Simulation summary

HSE06 with spin–orbit coupling run on BaSn3Te4 (Cmmm, orthorhombic) finished: intrinsic Seebeck coefficient at 300 K = 84 μV/K, intrinsic Seebeck coefficient at 600 K = 21 μV/K, intrinsic Seebeck coefficient at 900 K = -66 μV/K
r2SCAN run on YIrGaAl4 (P4/mmm, tetragonal) finished: closest Ir–Al contact distance = 2.52 Å, closest Ga–Al contact distance = 3.01 Å, closest Y–Al contact distance = 3.01 Å
r2SCAN run on Cu2SnF8 (C2/m, monoclinic) finished: electron effective mass = 3.40 m_0
r²SCAN+rVV10 run on Sc4SbTe3 (I4/mmm, tetragonal) finished: ρλ along the worst axis = 31.9 ×10⁻¹⁶ Ω m²
r²SCAN+U run on GaCr(BO3)2 (R-3) finished: phonon free energy at 50 K = 106 meV/atom, phonon free energy at 100 K = 106 meV/atom, phonon free energy at 200 K = 101 meV/atom, phonon free energy at 298 K = 92 meV/atom, phonon free energy at 600 K = 35 meV/atom, phonon free energy at 1000 K = -90 meV/atom
r2SCAN run on Cs2TlCl5 (I4mm, tetragonal) finished: E_f = -1.62 eV atom⁻¹
r2SCAN run on Ta3Nb2V (C2/m, monoclinic) finished: absolute local spin moment on V including SOC = 1.52 μ_B
r2SCAN run on Ni5Pt2Sb (Fmmm, orthorhombic) finished: Fermi-level DOS projected onto Ni 3d orbitals (per eV per Ni atom) = 1.38, Fermi-level DOS projected onto Pt 5d orbitals (per eV per Pt atom) = 0.79, Fermi-level DOS projected onto Sb 5s orbitals (per eV per Sb atom) = 0.072, Fermi-level DOS projected onto Sb 5p orbitals (per eV per Sb atom) = 0.23
SevenNet-0 (machine-learned potential) run on LaCuAs (P-6m2, hexagonal) finished: Voigt–Reuss–Hill shear modulus = 22.06 GPa, polycrystalline Young's modulus (Hill) = 60.81 GPa, Poisson's ratio (Voigt–Reuss–Hill average) = 0.378, isotropic aggregate VP = 4.000 km s⁻¹, S-wave velocity of the polycrystalline material = 1.769 km s⁻¹, Debye temperature from elastic wave velocities = 212.8 K
r²SCAN with HSE06's shift run on a-Ge25Sb20Te55 (at.%) (remark: a learned potential made the glass; this method failed a lab check: Tauc gap, between like materials) finished: theoretical optical band gap (Tauc) = 0.559 eV
r2SCAN run on Rb2ZrSi2O7 (P2_1/m, monoclinic) finished: occupation n_2p per O atom = 5.1, DOS-weighted average of E − E_VBM over occupied O 2p states = -2.29 eV
r2SCAN run on LaBiO2Te (I4mm, tetragonal) finished: phonon free energy at 50 K = 36 meV/atom, phonon free energy at 100 K = 31 meV/atom, phonon free energy at 200 K = 10 meV/atom, phonon free energy at 298 K = -20 meV/atom, phonon free energy at 600 K = -155 meV/atom, phonon free energy at 1000 K = -393 meV/atom
r²SCAN+rVV10 shifted to the HSE06 gap run on NpOAt (P4/nmm, tetragonal) finished: absorption threshold for vertical transitions at α = 1 μm⁻¹ = 2.81 eV, theoretical absorption onset relative to the band gap = 0.11 eV, absorption threshold for vertical transitions at α = 10 μm⁻¹ = 2.85 eV, absorption coefficient at 589 nm from direct transitions = 0.00 per μm, ideal solar cell efficiency for a 0.5 μm thick absorber with direct absorption only = 6.7 %
r²SCAN shifted to the HSE06 gap run on Ba3CaTi2O8 (P-3m1, trigonal) finished: n∞ = 1.91, high-frequency dielectric constant = 3.66, index of refraction at 589 nm = 1.95, Δn(λ → ∞) = 0.093, birefringence value (Δn) at λ = 589 nm = 0.099, constringence = 36
r2SCAN run on L12 FeNi3, isolated Mn solute atom (remark: it replaces Fe; with a chemical potential of -0.51 eV for the replaced atom) finished: heat of solution with respect to the pure elemental solute = -0.94 eV
r2SCAN run on La4Pd3Ag (Pmm2, orthorhombic) finished: Tc assuming an effective Coulomb repulsion μ* of 0.10 = 1.4 K, Tc assuming an effective Coulomb repulsion μ* of 0.16 = 0.49 K
r2SCAN run on RhIr2InB (P4/mmm, tetragonal) finished: asymmetry parameter of the electric field gradient at B = 0.00
r2SCAN run on KTmAgO2 (R3m, rhombohedral) finished: volume = 18.2 Å3/atom
r2SCAN run on BaCu2Ga2 (I4/mmm, tetragonal) finished: Fermi-level DOS projected onto Ba 5d orbitals (per eV per Ba atom) = 0.47, Fermi-level DOS projected onto Cu 3d orbitals (per eV per Cu atom) = 0.10, Fermi-level DOS projected onto Ga 4s orbitals (per eV per Ga atom) = 0.053, Fermi-level DOS projected onto Ga 4p orbitals (per eV per Ga atom) = 0.56
r²SCAN+U+rVV10 run on CoHfBr6 (P-31c, trigonal) finished: m* of holes parallel to the (001) plane = 2.8 m_0, hole mass parallel to the c-axis = 20 m_0
r²SCAN with HSE06 band edges run on Ba2ZnSi2O7 (C2/c, monoclinic), Zn_Ba defect, in the growth that favours it most finished: formation energy (charge +1, Fermi level at VBM) = 0.68 eV, formation energy (charge 0, Fermi level at VBM) = 1.79 eV, formation energy (charge -1, Fermi level at VBM) = 6.22 eV, formation energy (charge -2, Fermi level at VBM) = 10.96 eV
r²SCAN with spin–orbit coupling run on Fe2CoNi3 (Cmmm, orthorhombic) finished: magnetic anisotropy energy density = 0.27 MJ/m³, anisotropy energy E_ani = 0.019 meV per magnetic atom, anisotropy field = 0.39 T, hardness parameter κ = 0.34, upper limit of the energy product = 422 kJ/m³, spin-only magnetisation = 1.74 T
HSE06 run on Pt2NiAgGa4 (Pm, monoclinic) finished: volume = 15.5 Å3/atom
r2SCAN run on Ga4SiO8 (C2/m, monoclinic) finished: bulk elastic modulus = 186 GPa